Calculated properties

* Ca3SiO [Pnma], Si vacancy, in the growth that favours it most: r²SCAN with HSE06 band edges (remark: further charges may be stable) formation energy E_f of the defect with charge +3 for a Fermi level at the top of the valence band 0.91 eV, formation energy E_f of the defect with charge +2 for a Fermi level at the top of the valence band 0.53 eV, formation energy E_f of the defect with charge +1 for a Fermi level at the top of the valence band 1.13 eV, formation energy E_f of the defect with charge 0 for a Fermi level at the top of the valence band 1.75 eV
* B₂O₃-II, Ge dopant on a B site, under the most favorable growth conditions for the defect: r²SCAN with HSE06 band edges (remark: further charges may be stable) formation energy E_f of the defect with charge 0 for a Fermi level at the top of the valence band 4.48 eV, formation energy E_f of the defect with charge -1 for a Fermi level at the top of the valence band 9.09 eV
* orthorhombic SrSnO₃ [Cmcm, no. 63], F dopant on an O site, 4c site (0, 0.93, 0.25), most favorable growth conditions for this defect: r²SCAN with HSE06 band edges (remark: further charges may be stable) formation energy E_f of the defect with charge +1 for a Fermi level at the top of the valence band -2.26 eV, formation energy E_f of the defect with charge -1 for a Fermi level at the top of the valence band 6.49 eV
* triclinic ordered Ga₁.₅Al₀.₅O₃ [P1̄, no. 2], native O interstitial, under the most favorable growth conditions for the defect: r²SCAN with HSE06 band edges (remark: further charges may be stable) formation energy E_f of the defect with charge +1 for a Fermi level at the top of the valence band 2.08 eV, formation energy E_f of the defect with charge 0 for a Fermi level at the top of the valence band 3.39 eV, formation energy E_f of the defect with charge -1 for a Fermi level at the top of the valence band 6.62 eV, formation energy E_f of the defect with charge -2 for a Fermi level at the top of the valence band 9.75 eV
* monoclinic BaTi₂F₁₀ [C2/c, no. 15], Ta dopant on a Ti site, under the most favorable growth conditions for the defect: r²SCAN with HSE06 band edges (remark: further charges may be stable; Its formation energy is below zero at every Fermi level, so either the crystal takes up this defect in bulk, or a competing phase that would limit it isn't listed) formation energy E_f of the defect with charge +1 for a Fermi level at the top of the valence band -5.08 eV
* Cd3BeTe4 [P-43m], F on Te's site, in the growth that favours it most: r²SCAN+rVV10 with HSE06 band edges formation energy E_f of the defect with charge +1 for a Fermi level at the top of the valence band 1.24 eV, formation energy E_f of the defect with charge 0 for a Fermi level at the top of the valence band 2.57 eV, formation energy E_f of the defect with charge -1 for a Fermi level at the top of the valence band 3.00 eV, formation energy E_f of the defect with charge -2 for a Fermi level at the top of the valence band 5.40 eV
* monoclinic ordered Cd₀.₅Zn₀.₅Se [Cm, no. 8], F dopant on a Se site, 2a site (0.44, 0, 0.79), most favorable growth conditions for the defect: r²SCAN+rVV10 with HSE06 band edges formation energy E_f of the defect with charge +1 for a Fermi level at the top of the valence band 0.00 eV, formation energy E_f of the defect with charge 0 for a Fermi level at the top of the valence band 1.62 eV, formation energy E_f of the defect with charge -1 for a Fermi level at the top of the valence band 3.01 eV
* chalcopyrite MgSiAs2 [I-42d], As on Si's site, in the growth that favours it most: r²SCAN with HSE06 band edges formation energy E_f of the defect with charge +1 for a Fermi level at the top of the valence band 0.10 eV, formation energy E_f of the defect with charge 0 for a Fermi level at the top of the valence band 1.29 eV, formation energy E_f of the defect with charge -1 for a Fermi level at the top of the valence band 2.91 eV, formation energy E_f of the defect with charge -2 for a Fermi level at the top of the valence band 5.14 eV
* InAsS3 [Pnma], S vacancy, site 4c at 0.32 0.25 0.2, in the growth that favours it most: r²SCAN+rVV10 with HSE06 band edges formation energy E_f of the defect with charge +2 for a Fermi level at the top of the valence band -1.20 eV
* rhombohedral K₄Er₃ScO₈ [R3̄m, no. 166], missing Er atom, under the most favorable growth conditions for the defect: r²SCAN with HSE06 band edges formation energy E_f of the defect with charge +1 for a Fermi level at the top of the valence band 4.02 eV, formation energy E_f of the defect with charge -2 for a Fermi level at the top of the valence band 7.19 eV, formation energy E_f of the defect with charge -3 for a Fermi level at the top of the valence band 9.28 eV
* La2Si2O7 [P1], interstitial La, in the growth that favours it most: r²SCAN with HSE06 band edges formation energy E_f of the defect with charge +3 for a Fermi level at the top of the valence band -6.33 eV, formation energy E_f of the defect with charge +2 for a Fermi level at the top of the valence band -1.85 eV, formation energy E_f of the defect with charge 0 for a Fermi level at the top of the valence band 7.19 eV
* rhombohedral Al₂(CN₂)₃ [R3̄c, no. 167], Er dopant on an Al site, host decomposition products as atomic reservoirs: r²SCAN with HSE06 band edges formation energy E_f of the defect with charge 0 for a Fermi level at the top of the valence band 0.56 eV
* monoclinic AlV₃O₉ [C2/c, no. 15], F dopant on an O site, 8f site at (0.17, 0.04, 0.85), most favorable growth conditions for the defect: r²SCAN with HSE06 band edges (remark: further charges may be stable) formation energy E_f of the defect with charge +1 for a Fermi level at the top of the valence band -1.77 eV, formation energy E_f of the defect with charge 0 for a Fermi level at the top of the valence band 1.01 eV, formation energy E_f of the defect with charge -1 for a Fermi level at the top of the valence band 5.71 eV
* orthorhombic Mg₂ZnSe₂S [Cmc2₁, no. 36], Li dopant on a Zn site, under the most favorable growth conditions for the defect: r²SCAN with HSE06 band edges (remark: further charges may be stable) formation energy E_f of the defect with charge +1 for a Fermi level at the top of the valence band 1.86 eV, formation energy E_f of the defect with charge 0 for a Fermi level at the top of the valence band 1.00 eV, formation energy E_f of the defect with charge -1 for a Fermi level at the top of the valence band 1.86 eV
* orthorhombic BaTi₂O₅ [Pnma, no. 62], missing Ti atom, 4c site (0.15, 0.25, 0.59), most favorable growth conditions for this defect: r²SCAN with HSE06 band edges formation energy E_f of the defect with charge +3 for a Fermi level at the top of the valence band 1.46 eV, formation energy E_f of the defect with charge +2 for a Fermi level at the top of the valence band 2.30 eV, formation energy E_f of the defect with charge +1 for a Fermi level at the top of the valence band 3.23 eV, formation energy E_f of the defect with charge 0 for a Fermi level at the top of the valence band 4.46 eV, formation energy E_f of the defect with charge -1 for a Fermi level at the top of the valence band 6.47 eV
* beta-ThCl₄, La dopant on a Th site, under the most favorable growth conditions for the defect: r²SCAN+rVV10 with HSE06 band edges (remark: further charges may be stable) formation energy E_f of the defect with charge 0 for a Fermi level at the top of the valence band 1.60 eV, formation energy E_f of the defect with charge -1 for a Fermi level at the top of the valence band 2.82 eV
* tetragonal CuZn₂AlSe₄ [I4̄2m, no. 121], missing Al atom, under the most favorable growth conditions for the defect: r²SCAN with HSE06 band edges (remark: further charges may be stable) formation energy E_f of the defect with charge +3 for a Fermi level at the top of the valence band 2.30 eV, formation energy E_f of the defect with charge +2 for a Fermi level at the top of the valence band 2.12 eV, formation energy E_f of the defect with charge +1 for a Fermi level at the top of the valence band 2.47 eV, formation energy E_f of the defect with charge 0 for a Fermi level at the top of the valence band 2.10 eV, formation energy E_f of the defect with charge -2 for a Fermi level at the top of the valence band 3.71 eV, formation energy E_f of the defect with charge -3 for a Fermi level at the top of the valence band 5.41 eV
* InSbO4 [P21/c], Sb on In's site, in the growth that favours it most: r²SCAN with HSE06 band edges (remark: further charges may be stable) formation energy E_f of the defect with charge +2 for a Fermi level at the top of the valence band -4.81 eV, formation energy E_f of the defect with charge +1 for a Fermi level at the top of the valence band -2.17 eV
* orthorhombic SrBi₂Nb₂O₉, Li dopant on a Sr site, under the most favorable growth conditions for the defect: r²SCAN with HSE06 band edges (remark: further charges may be stable) formation energy E_f of the defect with charge +1 for a Fermi level at the top of the valence band 1.10 eV, formation energy E_f of the defect with charge -1 for a Fermi level at the top of the valence band 2.63 eV
* double perovskite Ba₂TmNbO₆, H in an interstitial position, under the most favorable growth conditions for the defect: r²SCAN with HSE06 band edges formation energy E_f of the defect with charge +1 for a Fermi level at the top of the valence band -1.49 eV, formation energy E_f of the defect with charge -1 for a Fermi level at the top of the valence band 6.25 eV
* TiO₂(B) [C2/m, no. 12], C dopant on an O site, 4i site, fractional coordinates 0.26, 0, 0.15, growth regime where this defect forms most readily: r²SCAN with HSE06 band edges (remark: further charges may be stable) formation energy E_f of the defect with charge 0 for a Fermi level at the top of the valence band 4.49 eV, formation energy E_f of the defect with charge -1 for a Fermi level at the top of the valence band 7.40 eV, formation energy E_f of the defect with charge -2 for a Fermi level at the top of the valence band 9.91 eV
* monoclinic PdSO₄ [C2/c, no. 15], missing O atom, 8f site at (0.17, 0.06, 0.79), most favorable growth conditions for the defect: r²SCAN with HSE06 band edges (remark: further charges may be stable) formation energy E_f of the defect with charge 0 for a Fermi level at the top of the valence band 0.74 eV
* orthorhombic Ca₂MgAs₂ [Cmc2₁, no. 36], native Ca interstitial, under the most favorable growth conditions for the defect: r²SCAN+rVV10 with HSE06 band edges (remark: further charges may be stable) formation energy E_f of the defect with charge +2 for a Fermi level at the top of the valence band -1.19 eV, formation energy E_f of the defect with charge +1 for a Fermi level at the top of the valence band 0.52 eV
* tetragonal Ag₂CdSiSe₄ [I4̄2m, no. 121], H in an interstitial position, under the most favorable growth conditions for the defect: r²SCAN+rVV10 with HSE06 band edges formation energy E_f of the defect with charge +1 for a Fermi level at the top of the valence band 0.76 eV, formation energy E_f of the defect with charge -1 for a Fermi level at the top of the valence band 2.75 eV
* β-Mg₂P₂O₇ [C2/m, no. 12], missing O atom, 2c site (0, 0, 0.5), most favorable growth conditions for this defect: r²SCAN with HSE06 band edges (remark: further charges may be stable) formation energy E_f of the defect with charge +2 for a Fermi level at the top of the valence band -4.82 eV, formation energy E_f of the defect with charge 0 for a Fermi level at the top of the valence band 0.69 eV
* luzonite-type In₀.₂₅Ga₀.₇₅N, H in an interstitial position, under the most favorable growth conditions for the defect: r²SCAN with HSE06 band edges formation energy E_f of the defect with charge +1 for a Fermi level at the top of the valence band -0.30 eV, formation energy E_f of the defect with charge 0 for a Fermi level at the top of the valence band 1.83 eV
* monoclinic PbTi₃O₇ [P2₁/m, no. 11], Ti-on-Pb antisite, under the most favorable growth conditions for the defect: r²SCAN with HSE06 band edges (remark: further charges may be stable) formation energy E_f of the defect with charge +2 for a Fermi level at the top of the valence band -3.18 eV, formation energy E_f of the defect with charge +1 for a Fermi level at the top of the valence band -0.32 eV
* Heusler Ru₂TiSn [Fm3̄m, no. 225], N dopant on a Sn site, under the most favorable growth conditions for the defect: r²SCAN with HSE06 band edges formation energy E_f of the defect with charge -1 for a Fermi level at the top of the valence band 4.62 eV
* monoclinic KSnPS₄ [P2₁/c, no. 14], In dopant on a Sn site, under the most favorable growth conditions for the defect: r²SCAN with HSE06 band edges formation energy E_f of the defect with charge +1 for a Fermi level at the top of the valence band -0.34 eV, formation energy E_f of the defect with charge 0 for a Fermi level at the top of the valence band 1.05 eV, formation energy E_f of the defect with charge -1 for a Fermi level at the top of the valence band 2.15 eV
* tetragonal In₂AlAs₃ [I4̄m2, no. 119], Al-on-In antisite, under the most favorable growth conditions for the defect: r²SCAN+rVV10 with HSE06 band edges formation energy E_f of the defect with charge 0 for a Fermi level at the top of the valence band 0.06 eV
* trigonal Na₁₄Cd₂O₉ [P3̄, no. 147], native O interstitial, under the most favorable growth conditions for the defect: r²SCAN with HSE06 band edges formation energy E_f of the defect with charge 0 for a Fermi level at the top of the valence band 0.81 eV, formation energy E_f of the defect with charge -1 for a Fermi level at the top of the valence band 3.56 eV, formation energy E_f of the defect with charge -2 for a Fermi level at the top of the valence band 6.49 eV
* orthorhombic CuC₂N₃ [Cmcm, no. 63], Li in an interstitial position, host decomposition products as atomic reservoirs: r²SCAN+rVV10 with HSE06 band edges (remark: further charges may be stable) formation energy E_f of the defect with charge +1 for a Fermi level at the top of the valence band -1.19 eV